Q: What does r2SCAN with HSE06 band edges give for N at the S position in BiIrS (P213)?
A: The number of unpaired spins in charge state +1 is 0.00, the number of unpaired spins in charge state 0 is 1 and the number of unpaired spins in charge state -1 is 0.00.

Q: What does PBEsol+DMFT give for Sr2AgCuO4 (C2/m)?
A: The largest long-lived d-shell local moment in the paramagnetic state is 0.059 μ_B and the largest unscreened (instantaneous) d-shell local moment is 0.770 μ_B.

Q: What does r2SCAN+rVV10 give for In2HfI4Br2 (C2/m)?
A: The main component V_zz of the EFG tensor at In is -1.08 ×10²¹ V/m², the electric field gradient asymmetry η at the indium nucleus is 0.10, the magnitude of the In quadrupole coupling constant is 20.2 MHz, the highest ν_NQR(In) is 3.36 MHz, the main component V_zz of the EFG tensor at Hf is -15.5 ×10²¹ V/m² and the electric field gradient asymmetry η at the hafnium nucleus is 0.13.

Q: What does r2SCAN+rVV10 give for ZnC (P-3m1)?
A: The bulk resistivity times mean free path along the axis where the product is largest is 216 ×10⁻¹⁶ Ω m².